Simulation summary

* V4As2N (Pbam, #55): DFT (r2SCAN) electronic density of states at the Fermi level N(E_F) 0.63 per eV per atom
* Pd8Ga2Te (Immm, #71): DFT (r2SCAN) bare intraband plasma frequency ħω_p 4.18 eV, minimum unscreened plasma energy over polarizations 3.94 eV, plasmonic figure of merit −ε′/ε″ at 633 nm 0.28, solar absorptance at zero transmittance 36 %, daylight transmittance of a 10 nm film 24 %, energy width ΔE of the hyperbolic window 0.00 eV